First-principles data

Crystal & Space group & Case & Method & Remark & Result \\
\hline
MnCo2Ni2 & C2/m, no. 12 & - & HISS & - & N(E) within ~0.4 eV of EF 0.296 states/eV per atom; degree of spin polarisation around EF -28.64 %; largest on-site spin moment 4.160 Bohr magnetons \\
MnFe3Co3 & Fmm2, no. 42 & Cr incorporated on the Mn sublattice, 14.3% Cr & r2SCAN meta-GGA & doubtful & N(E) within ~0.4 eV of EF 0.553 states/eV per atom; degree of spin polarisation around EF -42.56 %; cell spin magnetic moment 113.7 Bohr magnetons; largest on-site spin moment 3.289 Bohr magnetons \\
Y3Rh8Ga & Cm & - & r2SCAN meta-GGA & - & N(E) within ~0.4 eV of EF 0.860 states/eV per atom \\
Ba2Nb5O9 & P4/mmm & +2.25% biaxial strain in the (100) plane & r²SCAN+D3(BJ)+SOC & - & N(E) within ~0.4 eV of EF 0.183 states/eV per atom; elastic strain energy 16.76 meV/atom; mean in-plane stress σ∥ (positive = tensile) 8.544 GPa \\
ScAg5 & Amm2, no. 38 & - & BLYP & - & N(E) within ~0.4 eV of EF 0.542 states/eV per atom \\
Ni5Al & Cmmm, no. 65 & - & HSE06 hybrid DFT & doubtful: the cells may be in different spin or electronic states, so their differences needn't come from the stated change & N(E) within ~0.4 eV of EF 0.280 states/eV per atom; degree of spin polarisation around EF -17.93 %; largest on-site spin moment 0.814 Bohr magnetons \\
BaPd3Ga2 & P6/mmm & Zn substituting for Pd, 1 in 18 & WC & - & N(E) within ~0.4 eV of EF 0.396 states/eV per atom \\
Cu2ZnGeSTe3 & Amm2 & at 1.5 GPa & r2SCAN meta-GGA & - & N(E) within ~0.4 eV of EF 0.304 states/eV per atom \\